Computed values

r²SCAN run on Rb4TeBr2 (space group R-3m) finished: density = 2.83 g/cm³, energy above competing phases = 61 meV/atom, cohesive energy = 2.72 eV/atom
r²SCAN run on Bi-2212 (BSCCO-2212) (space group I4/mmm) finished: density = 6.82 g/cm³, cohesive energy = 4.54 eV/atom, states at Fermi level = 0.11 per eV per atom; vs expt.: density = 6.4 g/cm³ (2212)
r²SCAN run on sodium aluminum hexafluoride (Na3AlF6) (space group P2_1/c) finished: density = 3.02 g/cm³, energy above competing phases = -34 meV/atom, cohesive energy = 4.61 eV/atom; vs expt.: density = 2.97 g/cm³ (cryolite, 298 K)
r2SCAN+U run on Rb3K3Fe2F12 (space group Ia-3d) finished: density = 3.09 g/cm³, energy above competing phases = 75 meV/atom